MnRhSb6 (C2/m) by PBEsol → cell volume V 785.3 Å³, number of formula units Z 4
Ag2Au2SbSn (R3m) by PBEsol → cell volume V (hexagonal axes, 18 atoms) 397.5 Å³
La5Si (Cmmm) by r2SCAN → cell volume V 380.0 Å³, number of atoms in the cell 12
AsCu3S4 (P-43m) by PBEsol → cell volume V (8 atoms) 143.2 Å³
AgCaP (P63/mmc) by rev-vdW-DF2 → cell volume V 123.6 Å³, number of formula units Z 2, volume per atom 20.59 Å³
MnCoGe (Pnma) by PBE → cell volume V 156.0 Å³, number of formula units Z 4, volume per atom 13.00 Å³
InAsS (P21/m) by HSEsol → cell volume V (Z = 2) 127.6 Å³, volume per atom 21.27 Å³
AlGaInSb3 (Cm) by PBEsol → cell volume V (Z = 2) 368.6 Å³
Cu4Pt3Sn (P-1) by PBEsol → cell volume V (Z = 1) 111.2 Å³
As2B3GaSb2 (Cm) by PBEsol → cell volume V (16 atoms) 283.7 Å³, volume per atom 17.73 Å³
antifluorite Mg2Sn (Fm-3m) by AM05 → cell volume V 310.7 Å³, number of atoms in the cell 12
CePd3Si2 (Imma) by r2SCAN → cell volume V 412.6 Å³, number of atoms in the cell 24, volume per atom 17.19 Å³
GaHg3Sr4 (Pmm2) by r2SCAN+D3(BJ)-ATM → cell volume V 256.8 Å³, number of formula units Z 1
BrClCsLiO8 (R3m) by PBEsol → cell volume V (hexagonal axes) 559.8 Å³, number of atoms in the cell 36
AuBr6Rb (F-43m) by r2SCAN+rVV10 → cell volume V 1078 Å³, number of atoms in the cell 32, volume per atom 33.70 Å³
LaGaN2 (Cmcm) by r2SCAN → cell volume V (16 atoms) 224.6 Å³
Hg2MgSe5Zn2 (I-4m2) by PBEsol → cell volume V 511.1 Å³, number of atoms in the cell 20
AlCo5Cu (I4mm) by PBEsol → cell volume V 152.1 Å³, number of atoms in the cell 14, volume per atom 10.86 Å³
V2GaB (R3m) by SevenNet-l3i5 (machine-learned potential) → cell volume V (hexagonal axes) 148.1 Å³, number of atoms in the cell 12
Sn2SrZn2 (P21/m) by r2SCAN → cell volume V 243.1 Å³, number of formula units Z 2
NiRuSi (P4/nmm) by PET-OMat-S (machine-learned potential) → cell volume V (Z = 2) 74.26 Å³
Bi2Ca2CsK (Pmn21) by r2SCAN+rVV10 → cell volume V 472.7 Å³, number of formula units Z 2
Al3AuCu2Zr3 (P-62m) by r2SCAN → cell volume V 155.0 Å³, number of formula units Z 1, volume per atom 17.22 Å³
Na2PbSiSe4 (I-42m) by PET-MAD-S 1.6 (machine-learned potential) → cell volume V 494.9 Å³, number of atoms in the cell 16, volume per atom 30.93 Å³
Pd2Zn5 (C2/c) by r2SCAN → cell volume V 392.8 Å³, number of formula units Z 4
Bi (Fm-3m) by PBE → cell volume V 127.2 Å³, number of atoms in the cell 4
CCuNiY2 (P4/mmm) by PBEsol → cell volume V (Z = 1) 85.95 Å³
PbHgS2 (P3m1) by PET-OMat-S (machine-learned potential) → cell volume V (Z = 1) 110.7 Å³, volume per atom 27.68 Å³
B6Nd (Pm-3m) by r2SCAN+rVV10 → cell volume V 70.07 Å³, number of atoms in the cell 7, volume per atom 10.01 Å³
GaY (Cmcm) by LDA → cell volume V 179.9 Å³, number of formula units Z 4
rock-salt ScP (Fm-3m) by PBEsol → cell volume V 144.6 Å³, number of atoms in the cell 8
NaO4Pd2 (R-3m) by r2SCAN → cell volume V (hexagonal axes, 21 atoms) 236.0 Å³